Calculated properties

[r2SCAN+rVV10 with HSE06 band edges] In2Se2S (C2/m), S on In's site, site 4i at 0.12 0 0.44 (remark: The perfect crystal gains by a distortion that a defect or a carrier set off in another calculation, so it is probably unstable at 0 K, and these numbers are for the undistorted form): ZPL for capture of a valence-band hole (initial charge state -1) = 1.03 eV, Franck–Condon relaxation energy on hole trapping by the -1 charge state = 0.48 eV, avg. phonon energy (h⁺ capture at q = -1) = 15 meV, lower bound on the Huang–Rhys factor S for hole capture in charge state -1 = 32.7, classical energy barrier for hole capture by multiphonon emission at charge -1 = 0.16 eV, PL peak position for radiative hole capture by the -1 charge state = 0.55 eV
[r2SCAN with HSE06 band edges] B-type O3Sc2 (No. 12), Sc vacancy, crystallographic site 4i, (x, y, z) = (0.19, 0, 0.14) (remark: further charges may be stable): zero-phonon line energy E_ZPL for capture of an electron by the defect with charge +1 = 3.81 eV, Franck–Condon relaxation energy on electron trapping by the +1 charge state = 3.11 eV, average phonon energy for electron capture in charge state +1 = 39 meV, HR factor S, lower limit (e⁻ capture, charge state +1) = 80.3, classical ΔEb for nonradiative electron capture at charge +1 = 0.04 eV
[r2SCAN with HSE06 band edges] AlLa3O6 (No. 36), Zr on the La site, Wyckoff site 8b, x = 0.19, y = 0.39, z = 0.04: ZPL for capture of a valence-band hole (initial charge state 0) = 4.95 eV, Franck–Condon relaxation energy on hole trapping by the 0 charge state = 1.13 eV, avg. phonon energy (h⁺ capture at q = 0) = 57 meV, lower bound on the Huang–Rhys factor S for hole capture in charge state 0 = 19.9, classical energy barrier for hole capture by multiphonon emission at charge 0 = 3.25 eV, PL peak position for radiative hole capture by the 0 charge state = 3.83 eV
[r2SCAN with HSE06 band edges] ordered Mg0.125Zn0.875O (No. 156), Ce on the Zn site, Wyckoff position 1b at (1/3, 2/3, 0.5) (remark: further charges may be stable): ZPL for capture of a valence-band hole (initial charge state +1) = 1.71 eV, Franck–Condon relaxation energy on hole trapping by the +1 charge state = 0.50 eV, avg. phonon energy (h⁺ capture at q = +1) = 63 meV, lower bound on the Huang–Rhys factor S for hole capture in charge state +1 = 8.0, classical energy barrier for hole capture by multiphonon emission at charge +1 = 0.72 eV, PL peak position for radiative hole capture by the +1 charge state = 1.21 eV
[r2SCAN with HSE06 band edges] α-NbO2 (I41/a), C on O's site, site 16f at 0.01 0.37 0.99 (remark: further charges may be stable; The perfect crystal gains by a distortion that a defect or a carrier set off in another calculation, so it is probably unstable at 0 K, and these numbers are for the undistorted form): ZPL for capture of a valence-band hole (initial charge state -1) = 0.97 eV, Franck–Condon relaxation energy on hole trapping by the -1 charge state = 0.44 eV, avg. phonon energy (h⁺ capture at q = -1) = 48 meV, lower bound on the Huang–Rhys factor S for hole capture in charge state -1 = 9.1, classical energy barrier for hole capture by multiphonon emission at charge -1 = 0.16 eV, PL peak position for radiative hole capture by the -1 charge state = 0.54 eV
[r2SCAN+rVV10 with HSE06 band edges] S2W (No. 187), W vacancy, Wyck. 2h, x/a = 1/3, y/b = 2/3, z/c = 0.32 (remark: further charges may be stable): ZPL for capture of a valence-band hole (initial charge state -2) = 1.02 eV, Franck–Condon relaxation energy on hole trapping by the -2 charge state = 0.07 eV, PL peak position for radiative hole capture by the -2 charge state = 0.95 eV, full width at half maximum of the emission band at 300 K for hole capture at charge -2 = 0.14 eV
[r2SCAN with HSE06 band edges] MgZnS2 (P-4m2), N on S's site: zero-phonon line energy E_ZPL for capture of an electron by the defect with charge 0 = 2.87 eV
[r2SCAN with HSE06 band edges] BaN2Si (No. 64), Ce on the Ba site: ZPL for capture of a valence-band hole (initial charge state 0) = 2.98 eV, Franck–Condon relaxation energy on hole trapping by the 0 charge state = 0.52 eV, avg. phonon energy (h⁺ capture at q = 0) = 61 meV, lower bound on the Huang–Rhys factor S for hole capture in charge state 0 = 8.6, classical energy barrier for hole capture by multiphonon emission at charge 0 = 2.89 eV, PL peak position for radiative hole capture by the 0 charge state = 2.46 eV